Simulation summary

| compound | symmetry | functional | result |
|---|---|---|---|
| NbSBr | R3m | r2SCAN+D4 | unit cell volume (hexagonal axes, 9 atoms) 189.0 Å³; volume per atom 21.00 Å³ |
| ThCr2Si2-type BaPd2As2 | - | PET-OMAD-S (machine-learned potential) | unit cell volume 206.4 Å³; number of atoms in the cell 10 |
| Cd2OS | I-42d | r2SCAN | unit cell volume 324.2 Å³; number of atoms in the cell 16 |
| Ti4WSi3 | I4/mcm | PBE | unit cell volume 486.7 Å³; number of formula units Z 4 |